PBEsol gives SnInNb4Ta2 in #47 a unit-cell volume (Z = 1) of 145.7 Å³.

HSE06 gives Ir3Ge in #140 a unit cell volume of 225.2 Å³, a number of formula units Z of 4 and a volume per atom of 14.08 Å³.

PBE+D3(BJ) predicts that In4Te2SeS in #156 has a unit cell volume of 254.2 Å³ and a number of formula units Z of 1.

PET-OMat-S (machine-learned potential) predicts that BiCuOTe in #129 has a unit cell volume (Z = 2) of 159.8 Å³.

r2SCAN+rVV10 gives AlIn2As3 in #36 a volume of the conventional unit cell (Z = 4) of 627.8 Å³.

PBEsol predicts that ZnPt2La2 in #12 has a unit-cell volume (10 atoms) of 220.2 Å³.

MS0 predicts that Ti3Te in #221 has a conventional cell volume (4 atoms) of 70.30 Å³ and a volume per atom of 17.58 Å³.

r2SCAN predicts that fcc calcium metal has a unit cell volume (4 atoms) of 173.0 Å³.

rev-vdW-DF2 predicts that V3Te2Se4 in #8 has a unit-cell volume (18 atoms) of 381.0 Å³ and a volume per atom of 21.16 Å³.

r2SCAN+U gives MnScO3 in P63cm a unit cell volume (Z = 6) of 330.0 Å³ and a volume per atom of 11.00 Å³.

SevenNet-l3i5 (machine-learned potential) predicts that Al2Ge2O7 in C2/c has a volume of the unit cell (44 atoms) of 523.8 Å³.

revTPSS gives ZrPt in Cmcm a unit cell volume of 150.4 Å³, a number of atoms in the cell of 8 and a volume per atom of 18.80 Å³.

HSE06 gives SrLi4Sb2 in #166 a volume of the conventional unit cell (hexagonal axes) of 483.4 Å³ and a number of atoms in the cell of 21.

r2SCAN predicts that Cu2SrSi2 in #139 has a cell volume (10 atoms) of 172.3 Å³.

r2SCAN+D3(BJ) gives Zr3S5Te in #146 a cell volume V (hexagonal axes, Z = 3) of 665.4 Å³ and a volume per atom of 24.65 Å³.

HSE06 gives Er2Ba3O6 in #12 a cell volume (22 atoms) of 407.4 Å³ and a volume per atom of 18.52 Å³.

AM05 gives NbTaSiGe in #25 a cell volume V of 64.02 Å³ and a number of formula units Z of 1.

r2SCAN predicts that TaTi3KSi6As2 in #38 has a conventional cell volume (26 atoms) of 441.7 Å³.

r2SCANh predicts that Cu2Sr2O5 in #13 has a unit cell volume (36 atoms) of 520.6 Å³.

PET-OMat-S (machine-learned potential) predicts that Al2Cu3Ir3 in #166 has a volume of the unit cell (hexagonal axes, 24 atoms) of 332.8 Å³.

PET-OMat-S (machine-learned potential) predicts that half-Heusler PdZrGe has a conventional cell volume of 235.1 Å³ and a number of formula units Z of 4.

HSEsol predicts that Cr4Ti5GeO18 in P-1 has a volume of the conventional unit cell (28 atoms) of 275.5 Å³ and a volume per atom of 9.840 Å³.

MACE-MPA-0 (machine-learned potential) predicts that Sn2ZnO5 in #63 has a unit cell volume (Z = 4) of 433.2 Å³ and a volume per atom of 13.54 Å³.

SevenNet-0 (machine-learned potential) predicts that Ca6Ge2SO in #225 has a unit cell volume (40 atoms) of 993.9 Å³ and a volume per atom of 24.85 Å³.